1. glassy 32.5La<sub>2</sub>O<sub>3</sub>–37.1HfO<sub>2</sub>–30.5ZrO<sub>2</sub> (mol%): r²SCAN (remark: a learned potential made the glass) static dielectric constant ε<sub>0</sub> 23.767
2. glassy Si<sub>21</sub>Se<sub>79</sub>: r2SCAN+rVV10 (remark: a learned potential made the glass; this method failed its lab check; its conductivities tend to be low) vibrational thermal conductivity at 100 K in the Allen–Feldman model 0.117 W/mK, vibrational thermal conductivity at 150 K in the Allen–Feldman model 0.126 W/mK, vibrational thermal conductivity at 200 K in the Allen–Feldman model 0.131 W/mK, vibrational thermal conductivity at 250 K in the Allen–Feldman model 0.134 W/mK, vibrational thermal conductivity at 400 K in the Allen–Feldman model 0.138 W/mK, vibrational thermal conductivity at 500 K in the Allen–Feldman model 0.140 W/mK